When In$_{4}$GaP$_{2}$As$_{3}$ in R3m is calculated with PET-OMat-S (machine-learned potential), the G$_{H}$ is 28.63 GPa, the VRH-averaged elastic modulus E is 72.66 GPa, the second-order elastic constant C$_{11}$ is 95.83 GPa, the second-order elastic constant C$_{12}$ is 33.05 GPa, the second-order elastic constant C$_{13}$ is 27.29 GPa and the second-order elastic constant C$_{33}$ is 104.7 GPa.

We ran r2SCAN+rVV10 on rock-salt HoTe and found that its nearest-neighbour Ho–Te distance is 3.04 Å.